First-principles data

Task: estimate the r2SCAN with spin–orbit coupling result for MnPt12In3 [P4/mmm].
Answer: magnetocrystalline anisotropy energy per unit volume -0.70 MJ/m³, magnetocrystalline energy -1.1 meV per magnetic atom and spin magnetization μ₀M 0.20 T

Q: What does r2SCAN+rVV10 give for Sr2CaBi2 [P-3m1] (at 600 K)?
A: The phonon thermal conductivity is 0.70 W/m-K, the phonon thermal conductivity of the isotopically pure crystal is 0.70 W/m-K, the lattice thermal conductivity at a crystallite size of 100 nm is 0.59 W/m-K, the phonon thermal diffusivity is 0.65 mm²/s, the ρc_v is 1.08 MJ/(m³ K) and the anharmonic phonon line width in % of frequency (heat-capacity-weighted average) is 7.6.

Task: estimate the r2SCAN meta-GGA result for CaLaCo2 [Amm2].
Answer: Co–Co nearest-neighbor distance 2.25 Å, distance between the nearest lanthanum and cobalt atoms 2.96 Å and distance between the nearest calcium and cobalt atoms 2.99 Å

Task: estimate the r2SCAN with HSE06 band edges result for a F substitutional on O (F_O) in CaLu2O4 [Pnma] (site 4c at 0.49 0.25 0.29, in the growth that favours it most) (remark: further charges may be stable).
Answer: defect formation energy at the valence band maximum (q = +1) -3.79 eV

Q: What does r2SCAN+U give for Rb3MgMn2F9 [P-3m1]?
A: The average volume per atom is 14.6 Å³/atom.

Q: What does r2SCAN meta-GGA give for the (010) surface of Ca2Mg2As3 [C2/m] (ending in Ca2Mg2As3 over Ca2Mg2As3, from the bulk band edges)?
A: The surface ionisation energy is 4.07 eV.

Task: estimate the WC result for Si5C [P-6m2] (-3% uniaxial strain along [1-100], other dimensions held).
Answer: N(E) within ~0.4 eV of E_F 0.139 states/eV per atom

Q: What does r2SCAN meta-GGA give for Ag6VF12 [R-3]?
A: The B/G ratio is 9.88, the longitudinal acoustic velocity is 3.11 km s⁻¹, the sound velocity v_T (shear mode) is 0.93 km s⁻¹, the average sound velocity is 1.06 km s⁻¹, the characteristic Debye temperature Θ is 128 K and the minimum phonon thermal conductivity is 0.46 W/m-K.

When AlN (P63mc) is measured, the electronic permittivity is 4.6 and the refractive index is 2.11 (at 1550 nm, 300 K).
Task: estimate the HSE06 hybrid DFT result for rock-salt AlN.
Answer: clamped-ion dielectric permittivity ε(∞) 4.76, refractive index n 2.18, optical birefringence 0.000, reflectivity below the band gap 0.138 and electronic polarisability 2.18 Å³ per formula unit

Task: estimate the r2SCAN meta-GGA result for MgZnS2 [P-4m2].
Answer: G 27 GPa and Young's modulus 70 GPa

Task: estimate the HSE06 hybrid DFT result for NaNbS2(10-14) [P63/mmc] (top layer S, then S, from the bulk band edges).
Answer: E_vac − E_CBM 2.42 eV

Q: What does r2SCAN+rVV10 give for La6Sb3As2P [C2/m]?
A: The electron occupation of the 5d subshell per lanthanum atom is 1.9, the electron occupation of the 4f subshell per lanthanum atom is 0.2, the centre of gravity of the occupied La 4f states with respect to the Fermi energy is -1.21 eV, the electron occupation of the 5s subshell per antimony atom is 1.5, the centre of gravity of the occupied Sb 5s states with respect to the Fermi energy is -8.30 eV and the electron occupation of the 5p subshell per antimony atom is 3.8.